Q: What does DFT (r2SCAN) give for RbFeTiS3 (Cmcm, No. 63)?
A: The volume of the unit cell (24 atoms) is 517.7 Å³.

Q: What does DFT (r2SCAN) give for La4Pb3 (I-43d, No. 220)?
A: The volume of the unit cell is 979.7 Å³ and the number of atoms in the cell is 28.

Task: estimate the GAM result for InSi (Cmcm, No. 63).
Answer: volume of the unit cell (8 atoms) 159.0 Å³ and volume per atom 19.87 Å³

Q: What does r2SCAN+SOC give for VAu3 (P4/nmm, No. 129)?
A: The volume of the unit cell (8 atoms) is 131.3 Å³.

Q: What does DFT (r2SCAN) give for CrGe4 (C2, No. 5)?
A: The volume of the unit cell is 552.3 Å³ and the number of formula units Z is 6.

Q: What does SevenNet-l3i5 (machine-learned potential) give for Ga2CO (R3m, No. 160)?
A: The volume of the unit cell (hexagonal axes) is 153.8 Å³, the number of atoms in the cell is 12 and the volume per atom is 12.82 Å³.

Q: What does r2SCAN+D3(BJ) give for CdSbO2F (P21/m, No. 11)?
A: The volume of the unit cell (Z = 2) is 153.4 Å³ and the volume per atom is 15.34 Å³.

Task: estimate the hybrid DFT (HSE06) result for SrY2Se4 (P2/m, No. 10).
Answer: volume of the unit cell (Z = 1) 212.1 Å³ and volume per atom 30.30 Å³

Q: What does PBE+D3(BJ) give for TiMoS4 (P-6m2, No. 187)?
A: The volume of the unit cell (Z = 1) is 106.3 Å³ and the volume per atom is 17.72 Å³.

Task: estimate the rev-vdW-DF2 result for In2ClI (Amm2, No. 38).
Answer: volume of the unit cell (8 atoms) 269.6 Å³ and volume per atom 33.70 Å³

Task: estimate the DFT (r2SCAN) result for LaAlS3 (R-3c, No. 167).
Answer: volume of the unit cell (hexagonal axes, 30 atoms) 613.9 Å³

Task: estimate the r2SCAN+rVV10 result for La4Mg2P3S2 (P-3m1, No. 164).
Answer: volume of the unit cell 266.9 Å³ and number of atoms in the cell 11

Q: What does PET-OMat-S (machine-learned potential) give for Sc3In2Al3N8 (C2/m)?
A: The volume of the unit cell (32 atoms) is 347.4 Å³.

Q: What does DFT-PBEsol give for ScHfAg4 (P4/mmm, No. 123)?
A: The volume of the unit cell is 107.8 Å³ and the number of atoms in the cell is 6.

Q: What does r2SCAN+rVV10 give for RuCl2F (Immm, No. 71)?
A: The volume of the unit cell (Z = 2) is 151.4 Å³ and the volume per atom is 18.93 Å³.

Task: estimate the rev-vdW-DF2 result for W3S2Te2Se2 (Imm2, No. 44).
Answer: volume of the unit cell (Z = 4) 789.9 Å³

Task: estimate the DFT (r2SCAN) result for Y4CoCuS2 (Pm).
Answer: volume of the unit cell 168.5 Å³ and number of atoms in the cell 8

Task: estimate the DFT (r2SCAN) result for Zr4Ti4CdAg3 (I4mm, No. 107).
Answer: volume of the unit cell 465.4 Å³ and number of formula units Z 2

Task: estimate the DFT (r2SCAN) result for ZrHfN2 (P4/mmm).
Answer: volume of the unit cell 47.08 Å³, number of atoms in the cell 4 and volume per atom 11.77 Å³

Task: estimate the MACE-MPA-0 (machine-learned potential) result for Cd4AgGaO6 (P2/m, No. 10).
Answer: volume of the unit cell (12 atoms) 157.4 Å³

Task: estimate the revPBE result for Mg2SSe (P-4m2, No. 115).
Answer: volume of the unit cell 104.8 Å³ and number of formula units Z 1

Task: estimate the TPSS result for zinc blende GaSb (F-43m, No. 216).
Answer: volume of the unit cell 235.1 Å³ and number of formula units Z 4

Task: estimate the SCAN result for WTa (Cmme, No. 67).
Answer: volume of the unit cell (Z = 4) 131.1 Å³ and volume per atom 16.39 Å³

Q: What does DFT (r2SCAN) give for FeTeS (Pmn21, No. 31)?
A: The volume of the unit cell (Z = 2) is 103.6 Å³.

Q: What does PET-OMAD-S (machine-learned potential) give for LiNbOsSn (F-43m)?
A: The volume of the unit cell is 249.7 Å³ and the number of atoms in the cell is 16.

Task: estimate the DFT-PBEsol result for Ag2HgSiS2Se2 (Fmm2).
Answer: volume of the unit cell (32 atoms) 750.5 Å³

Q: What does DFT (r2SCAN) give for Fe31Ga (Fm-3m)?
A: The volume of the unit cell (128 atoms) is 1507 Å³.

Task: estimate the DFT (r2SCAN) result for Zr3NiO (Cmcm).
Answer: volume of the unit cell (20 atoms) 320.6 Å³

Q: What does DFT-PBE give for NbZrCrN3 (I4mm)?
A: The volume of the unit cell (12 atoms) is 130.3 Å³.

Task: estimate the SCAN+rVV10 result for SnPtS2Se2 (P-6m2, No. 187).
Answer: volume of the unit cell 131.7 Å³ and number of formula units Z 1

Q: What does DFT-PBE give for LiBiF6 (R-3, No. 148)?
A: The volume of the unit cell (hexagonal axes) is 366.2 Å³, the number of formula units Z is 3 and the volume per atom is 15.26 Å³.

Q: What does DFT (r2SCAN) give for Zr2InAl (Pmmm)?
A: The volume of the unit cell is 82.50 Å³, the number of atoms in the cell is 4 and the volume per atom is 20.62 Å³.